Q: What does rVV10 give for trigonal GeBi₂Ga₂Te₇ in P3̄m1?
A: The unit cell volume (Z = 1) is 380.0 Å³.